When the point defect Si_{Al} in monoclinic Sr6Y2Al4O15 (C2) (site 4c at 0.01 0.5 0.23, in the growth that favours it most) is calculated with r2SCAN with HSE06 band edges (remark: further charges may be stable), the formation energy with Fermi level in mid gap is -0.88 eV. We ran r2SCAN+rVV10 with HSE06 band edges on the point defect Cl_{S} in orthorhombic TlGeS2 (Pnma) (site 4c at 0.01 0.25 0.92, in the growth that favours it most) and found that its formation energy with Fermi level in mid gap is 0.56 eV. We ran r2SCAN with HSE06 band edges on the point defect Sc_{Mg} in orthorhombic Rb4Mg3H10 (Cmce) (site 8f at 0 0.12 0.84, in equilibrium with the phases into which the crystal would decompose) and found that its formation energy with Fermi level in mid gap is 0.67 eV. When the point defect N_{O} in triclinic Lu2Ge2O7 (P-1) (site 2i at 0.04 0.9 0.64, in the growth that favours it most) is calculated with r2SCAN with HSE06 band edges, the formation energy with Fermi level in mid gap is 2.88 eV. When N on O's site in Mg3Nb6O11 (P-3m1) (site 3f at 0.5 0 0.5, in the growth that favours it most) is calculated with r2SCAN with HSE06 band edges (remark: further charges may be stable), the formation energy with Fermi level in mid gap is 0.68 eV. When I on Se's site in GaSe (C2/m) (site 4i at 0.04 0 0.33, in the growth that favours it most) is calculated with r2SCAN+rVV10 with HSE06 band edges (remark: further charges may be stable), the formation energy with Fermi level in mid gap is 1.00 eV. When N on O's site in CuNb3O8 (P21/c) (site 4e at 0.35 0.6 0.54, in the growth that favours it most) is calculated with r2SCAN with HSE06 band edges, the formation energy with Fermi level in mid gap is 2.74 eV. We ran r2SCAN+rVV10 with HSE06 band edges on the point defect O_{As} in monoclinic GeSi2As3 (C2/m) (site 4i at 0.33 0 0.33, in the growth that favours it most) and found that its formation energy with Fermi level in mid gap is 2.51 eV. We ran r2SCAN+rVV10 with HSE06 band edges on the point defect Te_{Bi} in rhombohedral TlBiTe2 (R-3m) (in the growth that favours it most) (remark: further charges may be stable) and found that its formation energy with Fermi level in mid gap is 0.39 eV. We ran r2SCAN with HSE06 band edges on the point defect Al_{Mg} in orthorhombic BiMg2O2(PO4) (Pnma) (site 4c at 0.4 0.25 0.19, in the growth that favours it most) (remark: further charges may be stable) and found that its formation energy with Fermi level in mid gap is 0.66 eV. When the point defect Va_{Mg} in orthorhombic SrMgGe (Pnma) (in the growth that favours it most) is calculated with r2SCAN with HSE06 band edges, the formation energy with Fermi level in mid gap is 0.91 eV. When the point defect N_{As} in hexagonal Na3As (P6_3/mmc) (in the growth that favours it most) is calculated with r2SCAN with HSE06 band edges (remark: further charges may be stable), the formation energy with Fermi level in mid gap is 2.29 eV. We ran r2SCAN+rVV10 with HSE06 band edges on Cd vacancy in Ag2CdSiTe4 (I-42m) (in the growth that favours it most) (remark: further charges may be stable) and found that its formation energy with Fermi level in mid gap is 0.54 eV. We ran r2SCAN with HSE06 band edges on the point defect Va_{O} in ferroelectric orthorhombic ZrO2 (site 4a at 0.13 0.43 0.36, in the growth that favours it most) (remark: further charges may be stable) and found that its formation energy with Fermi level in mid gap is -0.98 eV. When the point defect Va_{Ti} in monoclinic TiSnO3 (P2_1/m) (in the growth that favours it most) is calculated with r2SCAN+rVV10 with HSE06 band edges (remark: further charges may be stable), the formation energy with Fermi level in mid gap is 1.42 eV. When the point defect Cl_{O} in orthorhombic Ga2GeO5 (Cmcm) (site 8f at 0 0.05 0.62, in the growth that favours it most) is calculated with r2SCAN with HSE06 band edges (remark: further charges may be stable), the formation energy with Fermi level in mid gap is 1.33 eV. When the point defect In_{Al} in tetragonal In2AlAs3 (I-4m2) (in the growth that favours it most) is calculated with r2SCAN+rVV10 with HSE06 band edges, the formation energy with Fermi level in mid gap is -0.03 eV. When the point defect As_{Ag} in monoclinic Rb2AgAs3Se6 (P2_1/c) (in the growth that favours it most) is calculated with r2SCAN+rVV10 with HSE06 band edges (remark: further charges may be stable), the formation energy with Fermi level in mid gap is 1.12 eV. We ran r2SCAN+rVV10 with HSE06 band edges on the point defect As_{Ge} in cubic Sc2GeSe4 (Fd-3m) (in the growth that favours it most) (remark: further charges may be stable) and found that its formation energy with Fermi level in mid gap is 0.43 eV. When Li on Mg's site in CaAl2Si2-type BaMg2As2 (P-3m1) (in the growth that favours it most) is calculated with r2SCAN+rVV10 with HSE06 band edges (remark: further charges may be stable), the formation energy with Fermi level in mid gap is 0.25 eV. We ran r2SCAN with HSE06 band edges on the point defect La_{Sr} in monoclinic SrNb2O6 (in the growth that favours it most) (remark: further charges may be stable) and found that its formation energy with Fermi level in mid gap is -1.99 eV. We ran r2SCAN with HSE06 band edges on the point defect S_{N} in tetragonal ZnCN2 (I-42d) (in equilibrium with the phases into which the crystal would decompose) (remark: further charges may be stable) and found that its formation energy with Fermi level in mid gap is 3.29 eV. When the point defect N_{O} in inverse spinel Mg2SnO4 (Imma) (site 8i at 0.23 0.25 0.0, in the growth that favours it most) is calculated with r2SCAN with HSE06 band edges, the formation energy with Fermi level in mid gap is 3.36 eV. We ran r2SCAN with HSE06 band edges on the point defect Zr_{Sc} in thortveitite (Sc2Si2O7) (in the growth that favours it most) (remark: further charges may be stable) and found that its formation energy with Fermi level in mid gap is -0.66 eV.